| compound | space group | theory | result |
|---|---|---|---|
| monoclinic Sb2Se2ICl | C2/m | HSE06+D3(BJ) | cell volume V (24 atoms) 694.6 Å³ |
| monoclinic Li2CdTi6C3 | Cm | GAM | volume of the conventional unit cell 358.5 Å³; number of formula units Z 2 |
| monoclinic LiInF4 | P2/c | r2SCAN | conventional cell volume 137.3 Å³; number of formula units Z 2 |
| rhombohedral Pd3Al2Sn3 | R-3m | HSE06 | volume of the unit cell (hexagonal axes) 445.9 Å³; number of atoms in the cell 24; volume per atom 18.58 Å³ |